r2SCAN gives AcNO4 [P-62c, hexagonal] a D_calc of 5.98 g/cm³, a formation energy ΔEcp relative to the most competing phases of 8 meV per atom and a cohesive energy Ec of 5.08 eV atom⁻¹.
r2SCAN predicts that the Sc-Pt compound Sc3Pt2 [R-3, rhombohedral] has a 400–700 nm absorption cross section per volume of a sphere in water in the small-particle limit of 20 μm²/μm³ and a 700–1350 nm absorption cross section per volume of a sphere in water in the small-particle limit of 5.4 μm²/μm³.